r²SCAN+rVV10 gives barium trisulfide (BaS3) (Aea2) a hole mass (along b) of 0.74 m_e, a hole mass (along a) of 0.80 m_e and a hole mass (along c) of 1.1 m_e.
DFT-r2SCAN predicts that VO(SeO4) (C2/c) has a hole mass (normal to the bc plane) of 7.9 m_e, a hole mass (along b) of 22 m_e and a hole mass (along c) of 25 m_e.
DFT-r2SCAN gives CeSc2WO8 (Cmmm) a hole mass (along a) of 0.53 m_e, a hole mass (along c) of 2.2 m_e and a hole mass (along b) of 11 m_e.
DFT-r2SCAN gives Tl3LaO6 (P21/m) a hole mass (along a) of 0.92 m_e, a hole mass (along b) of 1.8 m_e and a hole mass (normal to the ab plane) of 26 m_e.
DFT-r2SCAN predicts that La2H4Po (R-3m) has a hole mass (in the ab plane) of 1.2 m_e and a hole mass (along c) of 3.4 m_e.
r²SCAN+U predicts that Ca5FeO6 (C2/m) has a hole mass (along b) of 12 m_e and a hole mass (along a) of 41 m_e.
r²SCAN+rVV10 predicts that C7H7Cl2NO2S (P-1) has a hole mass (at 19° from b) of 5.6 m_e, a hole mass (at 20° from the normal to the bc plane) of 8.3 m_e and a hole mass (at 5° from the normal to the ab plane) of 25 m_e.
r²SCAN+rVV10 predicts that ordered Mg0.2Hg0.8S (P3m1) has a hole mass (in the ab plane) of 0.72 m_e.
r²SCAN+U gives AgNi2TeO6 (P1) a hole mass (at 5° from b) of 0.99 m_e, a hole mass (at 18° from the normal to the bc plane) of 2.1 m_e and a hole mass (at 18° from [10−1]) of 9.6 m_e.
r²SCAN+rVV10 gives K2SrI2Br2 (C2/m) a hole mass (along b) of 0.57 m_e, a hole mass (at 4° from [10−1]) of 4.6 m_e and a hole mass (at 21° from the normal to the ab plane) of 7.3 m_e.
r²SCAN+rVV10 predicts that C6H12N2O8 (P21/c) has a hole mass (at 24° from a) of 27 m_e and a hole mass (along b) of 48 m_e.
r²SCAN+rVV10 predicts that Li2HgI4 (I-42m) has a hole mass (in the ab plane) of 1.2 m_e and a hole mass (along c) of 1.3 m_e.
DFT-r2SCAN gives InIrSe3 (C2/m) a hole mass (along b) of 0.77 m_e, a hole mass (at 2° from [101]) of 2.7 m_e and a hole mass (at 4° from [10−1]) of 2.9 m_e.
DFT-r2SCAN gives LiMgPaS4 (Imma) a hole mass (along c) of 1.1 m_e, a hole mass (along a) of 1.9 m_e and a hole mass (along b) of 3.1 m_e.
DFT-r2SCAN predicts that titanium(IV) carbonate (Ti(CO3)2) (P21/c) has a hole mass (along b) of 1.6 m_e, a hole mass (at 3° from a) of 2.7 m_e and a hole mass (at 3° from the normal to the ab plane) of 3.8 m_e.
r²SCAN+rVV10 predicts that GaC4N2H4Cl3 (C2/c) has a hole mass (at 2° from [101]) of 1.4 m_e, a hole mass (along b) of 11 m_e and a hole mass (along [10−1]) of 11 m_e.
DFT-r2SCAN gives LaPrO2Te (I4mm) a hole mass (in the ab plane) of 0.40 m_e and a hole mass (along c) of 2.5 m_e.
DFT-r2SCAN predicts that Bi2CuAlS5 (Cmc21) has a hole mass (along a) of 0.43 m_e, a hole mass (along c) of 1.5 m_e and a hole mass (along b) of 34 m_e.
r²SCAN+rVV10 gives CsPbYCl6 (P312) a hole mass (in the ab plane) of 6.9 m_e and a hole mass (along c) of 23 m_e.
DFT-r2SCAN gives CuMgAuO4 (Imma) a hole mass (along b) of 1.0 m_e and a hole mass (along a) of 2.5 m_e.
DFT-r2SCAN gives Dy2S3 (Pnma) a hole mass (along a) of 0.60 m_e, a hole mass (along c) of 1.0 m_e and a hole mass (along b) of 1.1 m_e.
r²SCAN+U gives BaTi3(BO3)4 (C2) a hole mass (at 16° from the normal to the ab plane) of 11 m_e.
r²SCAN+rVV10 gives Y2PbAt2 (R-3m) a hole mass (in the ab plane) of 0.48 m_e and a hole mass (along c) of 5.7 m_e.
r²SCAN+U gives CaCoP2O7 (P21/c) a hole mass (at 5° from a) of 13 m_e.
r²SCAN+rVV10 gives RbTlS4 (P1) a hole mass (at 20° from [011]) of 1.8 m_e, a hole mass (at 9° from [01−1]) of 2.2 m_e and a hole mass (at 9° from a) of 3.4 m_e.
r²SCAN+rVV10 gives NaAgS5 (P2/c) a hole mass (at 11° from c) of 0.99 m_e, a hole mass (along b) of 1.8 m_e and a hole mass (at 11° from the normal to the bc plane) of 6.0 m_e.
DFT-r2SCAN gives Rb2K3OsO6 (C2/m) a hole mass (along b) of 11 m_e and a hole mass (at 15° from the normal to the bc plane) of 13 m_e.
DFT-r2SCAN gives HoHP4O12 (P21/c) a hole mass (at 5° from c) of 31 m_e and a hole mass (along b) of 49 m_e.
DFT-r2SCAN gives BaNbO3 (P63/mmc) a hole mass (in the ab plane) of 3.7 m_e and a hole mass (along c) of 0.29 m_e.
DFT-r2SCAN gives Sr3Hf2O7 (Ccce) a hole mass (along b) of 1.3 m_e, a hole mass (along c) of 4.1 m_e and a hole mass (along a) of 5.3 m_e.
DFT-r2SCAN predicts that orthorhombic perovskite gadolinium orthogallate has a hole mass (along a) of 4.2 m_e, a hole mass (along c) of 5.0 m_e and a hole mass (along b) of 5.8 m_e.
r²SCAN+rVV10 gives FrGdZnTe3 (Cmcm) a hole mass (along a) of 0.21 m_e, a hole mass (along c) of 1.7 m_e and a hole mass (along b) of 3.1 m_e.